DFT results

Compound & Space group & Functional & Remark & Result \\
\hline
Cr3Pd13 & Amm2 & r²SCAN & - & cell volume V (Z = 2) 473.3 Å³ \\
Ti$_2$Ge & #227 & PET-OMAD-S (machine-learned potential) & - & cell volume V 839.2 Å³; number of atoms in the cell 48 \\
Ba3Ga2Ge2 & Immm & r²SCAN & - & cell volume V 436.5 Å³; number of atoms in the cell 14 \\
TaVAl$_2$ & #123 & HSE06 & - & cell volume V 61.35 Å³; number of formula units Z 1 \\
TiMo$_3$ & #71 & PBEsol & - & cell volume V 122.1 Å³; number of formula units Z 2 \\
Be$_2$Hg$_2$STe$_3$ & #25 & HSE06 & - & cell volume V (8 atoms) 208.0 Å³ \\
TaV3Pt4 & Fmm2 & HSEsol & - & cell volume V 453.6 Å³; number of atoms in the cell 32 \\
AgNiIn$_2$ & #187 & PBEsol & - & cell volume V 71.34 Å³; number of formula units Z 1 \\
MgCd$_3$S$_2$Te$_2$ & #42 & PBEsol & - & cell volume V 918.1 Å³; number of atoms in the cell 32 \\
SrLaI$_2$Br$_2$ & #15 & r2SCAN+rVV10 & - & cell volume V 838.6 Å³; number of formula units Z 4 \\
CsCl-type PdMn & - & MACE-MPA-0 (machine-learned potential) & not the ground state & cell volume V 30.39 Å³; number of atoms in the cell 2 \\
orthorhombic perovskite ScVO$_3$ & - & MACE-MPA-0 (machine-learned potential) & - & cell volume V 215.7 Å³; number of formula units Z 4 \\
Al5PSb4 & R3m & r²SCAN & - & cell volume V (hexagonal axes) 829.0 Å³; number of atoms in the cell 30 \\
FeCo$_2$Ni & #123 & PBEsol & - & cell volume V 42.33 Å³; number of atoms in the cell 4 \\
HfWO4 & P4/mmm & PET-OMat-S (machine-learned potential) & - & cell volume V (Z = 1) 65.02 Å³ \\
YGe$_2$ & #11 & r²SCAN & - & cell volume V 129.1 Å³; number of atoms in the cell 6 \\
aluminum nitride (AlN) & - & MS2 & - & cell volume V 41.87 Å³; number of atoms in the cell 4 \\
Ru$_3$Ir$_2$Ni$_2$ & #166 & MACE-MPA-0 (machine-learned potential) & - & cell volume V (hexagonal axes) 281.4 Å³; number of atoms in the cell 21 \\
Ti$_6$GaAlC$_2$ & #123 & r²SCAN & - & cell volume V (10 atoms) 143.6 Å³ \\
AgInTe2 & I-42d & r²SCAN & - & cell volume V (Z = 4) 544.8 Å³ \\
Sc$_5$In$_2$Bi$_2$ & #64 & r2SCAN+rVV10 & - & cell volume V (Z = 4) 884.2 Å³; volume per atom 24.56 Å³ \\
Mg$_2$CdV$_2$O$_8$ & #14 & r2SCANh & - & cell volume V (52 atoms) 666.1 Å³ \\
Al$_4$P$_3$As & #115 & PET-OMat-S (machine-learned potential) & - & cell volume V 172.1 Å³; number of formula units Z 1 \\
Pb$_2$ZrHfO$_6$ & #99 & MACE-MPA-0 (machine-learned potential) & - & cell volume V 148.8 Å³; number of formula units Z 1 \\